{"formula": "Pd13Ga2", "sg": "P-1", "xc": "r2SCAN meta-GGA", "energy above hull (E_hull) [meV/atom]": 24, "cohesive energy [eV/atom]": 4.19, "electronic DOS g(EF) [per eV per atom]": 1.12, "unenhanced Sommerfeld coefficient γ [mJ/(mol K²)]": 39.6, "ρ_calc [g/cm³]": 11.4}
{"formula": "YCl", "sg": "R-3m", "xc": "r2SCAN+rVV10, harmonic", "edge wavenumber ratio ν_high/ν_low for the first gap in the r2SCAN lattice vibration spectrum (1 in the absence of a gap)": 1.07, "phonon zero-point energy computed with the r2SCAN functional [meV/atom]": 28.3, "DFT (r2SCAN) vibrational entropy at T = 298 K [J/(mol K)]": 70.6}
{"formula": "tetragonal Be12Cr", "sg": "I4/mmm", "xc": "r2SCAN meta-GGA", "heat capacity at 50 K and constant volume [J/(mol K)]": 4, "heat capacity at 100 K and constant volume [J/(mol K)]": 35, "heat capacity at 200 K and constant volume [J/(mol K)]": 133, "heat capacity at 298 K and constant volume [J/(mol K)]": 204, "heat capacity at 600 K and constant volume [J/(mol K)]": 285, "heat capacity at 1000 K and constant volume [J/(mol K)]": 309}
{"formula": "solid Pt2Ga", "xc": "r2SCAN meta-GGA", "volumetric change from elements to compound [%]": -10.1, "formation energy relative to the pure elements [kJ/mol]": -165.9, "energy above competing phases [kJ/mol]": -6.3, "Young's modulus (Y) [GPa]": 198, "B0 [GPa]": 210, "shear modulus of elasticity [GPa]": 74}
{"formula": "sodalite-type Al6Ca4O13", "xc": "a learned potential, harmonic, on a structure that the potential relaxed and DFT didn't", "upper edge divided by lower edge of the lowest-frequency gap in the phonon spectrum computed with a machine-learning force field (1 without a gap)": 1.06, "zero-point energy from a machine-learned potential [meV/atom]": 81.3, "vibrational entropy at 298 K from a machine-learning potential [J/(mol K)]": 382}
{"formula": "VIr", "sg": "Cmcm", "xc": "r2SCAN meta-GGA", "energy above hull (E_hull) [meV/atom]": 12, "cohesive energy [eV/atom]": 6.49, "electronic DOS g(EF) [per eV per atom]": 0.34, "unenhanced Sommerfeld coefficient γ [mJ/(mol K²)]": 1.60, "ρ_calc [g/cm³]": 14.77, "formation energy per atom including spin-orbit coupling [eV/atom]": -0.589}
{"formula": "hexagonal ZrYB4", "sg": "P6/mmm", "xc": "PET-OMAD-S (machine-learned potential)", "lowest optical-branch frequency at the BZ center (negative for an imaginary mode) [cm^-1]": 182.1, "direction-averaged CLTE at 300 K [10⁻⁶/K]": 4.422, "in-plane (⊥ c) coefficient of linear thermal expansion at 300 K [10⁻⁶/K]": 2.300, "αc at 300 K [10⁻⁶/K]": 8.664, "mode-averaged Grüneisen parameter at T = 300 K": 0.989, "constant-pressure heat capacity (Cp) at 300 K [J/(mol K)]": 103.14}
{"formula": "rhombohedral ordered CuTe0.5S0.5", "sg": "R3m", "xc": "r2SCAN meta-GGA", "energy above hull (E_hull) [meV/atom]": 39, "cohesive energy [eV/atom]": 3.41, "electronic DOS g(EF) [per eV per atom]": 0.82, "unenhanced Sommerfeld coefficient γ [mJ/(mol K²)]": 3.88, "ρ_calc [g/cm³]": 5.76, "formation energy per atom including spin-orbit coupling [eV/atom]": -0.154}
{"formula": "tetragonal Pb2AgCsCl7", "sg": "I-4m2", "xc": "r2SCAN+rVV10", "energy above hull (E_hull) [meV/atom]": 109, "cohesive energy [eV/atom]": 3.09, "electronic DOS g(EF) [per eV per atom]": 0.30, "unenhanced Sommerfeld coefficient γ [mJ/(mol K²)]": 7.8, "ρ_calc [g/cm³]": 4.59, "formation energy per atom including spin-orbit coupling [eV/atom]": -1.279}
{"formula": "amorphous Fe–Zr–B alloy (76 at.% Fe, 11 at.% Zr and 13 at.% B)", "xc": "r2SCAN meta-GGA", "remark": "a learned potential made the glass", "S_vib at T = 300 K [k_B per atom]": 3.34, "zero-point energy (ZPE) [meV/atom]": 42.5}
{"formula": "monoclinic CrLiCsO4", "sg": "P21/c", "xc": "r2SCAN meta-GGA", "vibrational entropy S_vib at T = 50 K [J/(mol K)]": 32.2, "vibrational entropy S_vib at T = 100 K [J/(mol K)]": 72.1, "vibrational entropy S_vib at T = 200 K [J/(mol K)]": 133.7, "vibrational entropy S_vib at T = 298 K [J/(mol K)]": 181.3, "vibrational entropy S_vib at T = 600 K [J/(mol K)]": 282.8, "vibrational entropy S_vib at T = 1000 K [J/(mol K)]": 366.8}
{"formula": "CuAu-type IrNb", "xc": "PBEsol+DMFT", "γel [mJ/(mol K²)]": 3.970}
{"formula": "hexagonal Cu3Cr2Sb4", "sg": "P63/mmc", "xc": "r2SCAN meta-GGA", "energy above hull (E_hull) [meV/atom]": 109, "cohesive energy [eV/atom]": 3.16, "electronic DOS g(EF) [per eV per atom]": 0.41, "unenhanced Sommerfeld coefficient γ [mJ/(mol K²)]": 8.64, "ρ_calc [g/cm³]": 7.80, "formation energy per atom including spin-orbit coupling [eV/atom]": 0.046}
{"formula": "orthorhombic Al5Ir3La2", "sg": "Ibam", "xc": "r2SCAN meta-GGA", "energy above hull (E_hull) [meV/atom]": 32, "cohesive energy [eV/atom]": 5.60, "electronic DOS g(EF) [per eV per atom]": 0.50, "unenhanced Sommerfeld coefficient γ [mJ/(mol K²)]": 11.7, "ρ_calc [g/cm³]": 8.60, "formation energy per atom including spin-orbit coupling [eV/atom]": -0.874}
{"formula": "DyZn2", "sg": "Imma", "xc": "r2SCAN meta-GGA", "energy above hull (E_hull) [meV/atom]": 0.0, "electronic DOS g(EF) [per eV per atom]": 0.54, "unenhanced Sommerfeld coefficient γ [mJ/(mol K²)]": 3.81, "ρ_calc [g/cm³]": 8.32}
{"formula": "BaSr9Ca2", "sg": "P4/mmm", "xc": "r2SCAN meta-GGA", "energy above hull (E_hull) [meV/atom]": 25, "cohesive energy [eV/atom]": 1.85, "electronic DOS g(EF) [per eV per atom]": 0.78, "unenhanced Sommerfeld coefficient γ [mJ/(mol K²)]": 22.2, "ρ_calc [g/cm³]": 2.50}
{"formula": "rhombohedral W3Nb4", "sg": "R-3m", "xc": "r2SCAN meta-GGA", "energy above hull (E_hull) [meV/atom]": 6, "cohesive energy [eV/atom]": 7.13, "electronic DOS g(EF) [per eV per atom]": 0.81, "unenhanced Sommerfeld coefficient γ [mJ/(mol K²)]": 13.30, "ρ_calc [g/cm³]": 12.95, "formation energy per atom including spin-orbit coupling [eV/atom]": -0.033}
{"formula": "Rb2AgAsS4", "sg": "P-1", "xc": "r2SCAN+rVV10", "vibrational entropy S_vib at T = 50 K [J/(mol K)]": 62.4, "vibrational entropy S_vib at T = 100 K [J/(mol K)]": 137.6, "vibrational entropy S_vib at T = 200 K [J/(mol K)]": 244.0, "vibrational entropy S_vib at T = 298 K [J/(mol K)]": 315.2, "vibrational entropy S_vib at T = 600 K [J/(mol K)]": 448.8, "vibrational entropy S_vib at T = 1000 K [J/(mol K)]": 549.6}
{"formula": "rhombohedral ordered CdSe0.2S0.8", "sg": "R3m", "xc": "self-consistent phonons (a learned potential corrected by r2SCAN+rVV10, on DFT's structure as the potential relaxed it when warm)", "SCPH phonon entropy Sph(300 K) from an ML potential with an r²SCAN correction [J/(mol K)]": 75.4, "SCPH phonon free energy at 300 K using a machine-learned potential corrected to r2SCAN [meV/atom]": -34.9, "mean atomic volume at 300 K by SCPH with an r²SCAN-corrected machine-learned force field [Å^3/atom]": 25.79, "degree of anharmonicity at 300 K (SCPH, machine-learned potential corrected to r2SCAN+rVV10)": 0.271}
{"formula": "tetragonal Zn4VTi", "sg": "P4/mmm", "xc": "r2SCAN meta-GGA", "energy above hull (E_hull) [meV/atom]": 64, "cohesive energy [eV/atom]": 2.68, "electronic DOS g(EF) [per eV per atom]": 0.31, "unenhanced Sommerfeld coefficient γ [mJ/(mol K²)]": 4.38, "ρ_calc [g/cm³]": 7.02}
{"formula": "tetragonal Zn5Pd4Mn", "sg": "P4/mmm", "xc": "r2SCAN meta-GGA", "energy above hull (E_hull) [meV/atom]": 20, "cohesive energy [eV/atom]": 3.18, "electronic DOS g(EF) [per eV per atom]": 0.35, "unenhanced Sommerfeld coefficient γ [mJ/(mol K²)]": 8.3, "ρ_calc [g/cm³]": 9.57}
{"formula": "La7ReBr12", "sg": "R-3", "xc": "r2SCAN+rVV10", "energy above hull (E_hull) [meV/atom]": 29, "cohesive energy [eV/atom]": 4.62, "electronic DOS g(EF) [per eV per atom]": 0.18, "unenhanced Sommerfeld coefficient γ [mJ/(mol K²)]": 8.6, "ρ_calc [g/cm³]": 4.89, "formation energy per atom including spin-orbit coupling [eV/atom]": -1.843}
{"formula": "Ca2ZnGa4Al3", "sg": "P-4m2", "xc": "r2SCAN meta-GGA", "energy above hull (E_hull) [meV/atom]": 45, "cohesive energy [eV/atom]": 3.15, "electronic DOS g(EF) [per eV per atom]": 0.19, "unenhanced Sommerfeld coefficient γ [mJ/(mol K²)]": 4.6, "ρ_calc [g/cm³]": 4.25}
{"formula": "orthorhombic Cu3Sr", "sg": "Pmmn", "xc": "r2SCAN meta-GGA", "energy above hull (E_hull) [meV/atom]": 17, "cohesive energy [eV/atom]": 3.41, "electronic DOS g(EF) [per eV per atom]": 0.36, "unenhanced Sommerfeld coefficient γ [mJ/(mol K²)]": 3.36, "ρ_calc [g/cm³]": 5.89}
{"formula": "Ni4S", "sg": "P-421c", "case": "(001) surface, 5.0 Å film", "xc": "PBEsol+DMFT", "γel [mJ/(mol K²)]": 79.10}
{"formula": "tetragonal Ti2Ge", "sg": "I4/mcm", "xc": "PBEsol+DMFT", "γel [mJ/(mol K²)]": 4.026}
{"formula": "HfNbTi2O8", "sg": "Cmmm", "xc": "PBEsol+DMFT", "γel [mJ/(mol K²)]": 32.77}
{"formula": "CsCl-type GaCo", "case": "at 6 GPa", "xc": "DFT (PBEsol)", "direction-averaged CLTE at 300 K [10⁻⁶/K]": 10.04, "mode-averaged Grüneisen parameter at T = 300 K": 1.995, "constant-pressure heat capacity (Cp) at 300 K [J/(mol K)]": 47.40, "S at 298.15 K [J/(mol K)]": 55.52}
{"formula": "SiTe2", "sg": "I-42d", "xc": "r2SCAN+rVV10", "vibrational entropy S_vib at T = 50 K [J/(mol K)]": 24.6, "vibrational entropy S_vib at T = 100 K [J/(mol K)]": 52.8, "vibrational entropy S_vib at T = 200 K [J/(mol K)]": 91.8, "vibrational entropy S_vib at T = 298 K [J/(mol K)]": 118.2, "vibrational entropy S_vib at T = 600 K [J/(mol K)]": 168.0, "vibrational entropy S_vib at T = 1000 K [J/(mol K)]": 205.8}
{"formula": "orthorhombic Al2Ni2Ca3", "sg": "Pbcm", "xc": "r2SCAN meta-GGA", "energy above hull (E_hull) [meV/atom]": 96, "cohesive energy [eV/atom]": 3.54, "electronic DOS g(EF) [per eV per atom]": 0.60, "unenhanced Sommerfeld coefficient γ [mJ/(mol K²)]": 9.80, "ρ_calc [g/cm³]": 3.17}
{"formula": "cubic BiAuBa2", "sg": "Fm-3m", "xc": "DFT (PBEsol)", "lowest optical-branch frequency at the BZ center (negative for an imaginary mode) [cm^-1]": 33.01, "direction-averaged CLTE at 300 K [10⁻⁶/K]": 21.47, "mode-averaged Grüneisen parameter at T = 300 K": 1.885, "constant-pressure heat capacity (Cp) at 300 K [J/(mol K)]": 102.56, "S at 298.15 K [J/(mol K)]": 233.92}
{"formula": "CuCo4AlSe8", "sg": "F-43m", "xc": "r2SCAN meta-GGA", "vibrational entropy S_vib at T = 50 K [J/(mol K)]": 27, "vibrational entropy S_vib at T = 100 K [J/(mol K)]": 112, "vibrational entropy S_vib at T = 200 K [J/(mol K)]": 280, "vibrational entropy S_vib at T = 298 K [J/(mol K)]": 402, "vibrational entropy S_vib at T = 600 K [J/(mol K)]": 634, "vibrational entropy S_vib at T = 1000 K [J/(mol K)]": 811}